| Compound | Symmetry | Theory | Result |
|---|---|---|---|
| yttrium silver gold sulfide (Y₂AgAuS₄) | Pm, no. 6 | DFT (PBEsol) | cell volume (8 atoms) 180.3 Å³; volume per atom 22.54 Å³ |
| GeS₂ | I4/mcm, no. 140 | hybrid DFT (HSE06) | cell volume (Z = 4) 230.0 Å³ |
| magnesium cadmium zinc sulfide (MgCd₃Zn₂S₆) | Cm, no. 8 | MACE-MPA-0 (machine-learned potential) | cell volume (Z = 2) 566.0 Å³ |
| Ba2Bi2O5 | P21/c | DFT (r2SCAN) | cell volume 339.7 Å³; number of formula units Z 2; volume per atom 18.87 Å³ |
| Pd-Ga-Al compound Pd₂GaAl | P2₁, no. 4 | DFT (r2SCAN) | cell volume 116.2 Å³; number of formula units Z 2 |
| Sb2O3 | P21/c | r2SCAN+rVV10 | cell volume (20 atoms) 340.4 Å³ |
| hafnium platinum silicide (Hf₄PtSi₅) | P2₁/m, no. 11 | DFT (r2SCAN) | cell volume 1331 Å³; number of atoms in the cell 80 |
| scandium molybdenum carbide (ScMoC₂) | P6₃/mmc, no. 194 | hybrid DFT (HSE06) | cell volume 87.22 Å³; number of formula units Z 2 |
| indium rhodium fluoride (InRhF₆) | R-3, no. 148 | mBEEF | cell volume (hexagonal axes, 24 atoms) 323.7 Å³ |
| In₄P₂AsSb | P-42m, no. 111 | AM05 | cell volume 228.0 Å³; number of formula units Z 1 |
| WSeTe | C2/m | rVV10 | cell volume 295.2 Å³; number of atoms in the cell 12; volume per atom 24.60 Å³ |
| rhombohedral As₂Te₃ | - | vdW-DF3-opt2 | cell volume (hexagonal axes) 420.8 Å³; number of atoms in the cell 15 |